{"formula": "USbS", "sg": "#139", "xc": "PBE", "maximum local magnetic moment [μ_B]": 2.28, "saturation magnetisation μ_0M_s [T]": 0.00, "unsigned degree of spin polarisation at EF [%]": 0.0, "ferromagnetic stabilization energy relative to the lowest competing magnetic order [meV per magnetic atom]": -13}
{"formula": "ZnMgCl4", "sg": "#12", "xc": "PBE+D3(BJ)", "shortest center-to-vertex distance in the Cl coordination polyhedron [angstrom]": 2.476, "distance from chlorine to the furthest atom in its first coordination sphere [angstrom]": 2.502}
{"formula": "chalcopyrite GaLiSe2", "xc": "PET-OMAD-S (machine-learned potential)", "c44 [GPa]": 25.13, "Poisson's ratio (Hill)": 0.308, "polycrystalline longitudinal sound velocity [km/s]": 3.742, "polycrystalline shear wave velocity [km/s]": 1.970, "Debye temperature from elastic constants [K]": 230.6}
{"formula": "ZnLiSiPN4", "sg": "#82", "xc": "r2SCAN+rVV10", "E_hull (compound itself excluded from the hull) [meV/atom]": 0}
{"formula": "Nb2Na2TeS3", "sg": "#156", "xc": "HSE06", "calculated Eg [eV]": 0.86}
{"formula": "NaTlS2", "sg": "R-3m", "xc": "HSE06", "calculated Eg [eV]": 1.53}
{"formula": "TiN", "xc": "rev-vdW-DF2", "electronic DOS in a window of about ±0.2 eV centered on the Fermi energy [states/eV per atom]": 0.423, "⟨vF⟩ [10⁵ m/s]": 7.007, "intraband plasma frequency ωp (isotropic average) [eV]": 7.676, "direction-averaged ρλ [10⁻¹⁶ Ω m²]": 6.019, "experiment": "plasma energy = 7 eV"}
{"formula": "HgFe2BaAs2", "sg": "#99", "xc": "the learned potential PET-OMATPES, at its own relaxed structure and not DFT's", "MLIP-relaxed volume [Å³ per atom]": 22.19, "formation energy ΔEf with structures relaxed and evaluated by a machine-learned interatomic potential [eV/atom]": -0.414, "MLIP energy above competing phases (MLIP-relaxed structures) [meV/atom]": 89}
{"formula": "NaYS2", "sg": "R-3m", "xc": "MS2", "calculated minimum direct band gap [eV]": 3.515}
{"formula": "CdPbS2", "sg": "P-4m2", "xc": "GLLB-SC", "calculated Eg [eV]": 2.21}
{"formula": "Bi2Sb2SeTe5", "sg": "C2/m", "case": "sheet, 2 layers", "xc": "PBE+D3(BJ)", "cleavage energy Ecl [J/m²]": 0.44}
{"formula": "InPS4", "sg": "#82", "xc": "PBEsol+D3(BJ)", "directionally averaged hole effective mass (harmonic mean) [m0]": 0.907}
{"formula": "VIrSr2O6", "sg": "#12", "xc": "r²SCAN", "ρ_calc [g cm⁻³]": 7.29, "cohesive energy Ec [eV/atom]": 5.70}
{"formula": "In2PSb", "sg": "P3m1", "xc": "PET-OMAD-S (machine-learned potential)", "c44 [GPa]": 17.12, "Poisson's ratio (Hill)": 0.318, "Vickers hardness (empirical model) [GPa]": 3.118, "polycrystalline longitudinal sound velocity [km/s]": 3.811, "polycrystalline shear wave velocity [km/s]": 1.968, "Debye temperature from elastic constants [K]": 211.6}
{"formula": "InScN2", "sg": "#166", "case": "+5.4% shear strain between [0001] and [1-100]", "xc": "PBEsol", "calculated minimum direct band gap [eV]": 2.508}
{"formula": "GaAlN2", "sg": "P3m1", "xc": "PBEsol", "ρ_calc [g cm⁻³]": 4.741, "mean NN distance [angstrom]": 1.909, "unit-cell parameter a [angstrom]": 3.146, "c lattice constant [angstrom]": 5.096, "mean bond length between the Ga site and its 4 nearest neighbours [angstrom]": 1.940}
{"formula": "CdCaSi2O6", "sg": "#15", "xc": "DD-r2SCANH with spin-orbit coupling", "calculated Eg [eV]": 7.25}
{"formula": "TiPtBa2Se6", "sg": "#164", "xc": "HSE06", "calculated minimum direct band gap [eV]": 0.95}
{"formula": "PtNa2Se2", "sg": "#36", "xc": "HSE06", "total magnetic moment per atom [μB per atom]": 0.00}
{"formula": "NaNi2AlO6", "sg": "Cm", "case": "no spin", "xc": "r2SCAN+rVV10", "ΔHf [eV/atom]": -1.69}
{"formula": "orthorhombic GeS", "sg": "#62", "case": "2D form, 3 layers", "xc": "LDA", "cleavage energy Ecl [J/m²]": 0.59}
{"formula": "ZnLi", "sg": "#51", "xc": "PBEsol", "ρ_calc [g cm⁻³]": 4.229, "mean NN distance [angstrom]": 2.622, "average distance from Li to its 12 nearest neighbors [angstrom]": 2.727, "average distance from Zn to its 12 nearest neighbors [angstrom]": 2.719}
{"formula": "GeSb2Te4", "sg": "#160", "xc": "LDA", "atomic volume [Å³ per atom]": 29.8}
{"formula": "zinc-blende PdH", "xc": "phonons alone in r2SCAN, at 300 K", "electron MFP at room temperature from r²SCAN [nm]": 12.8}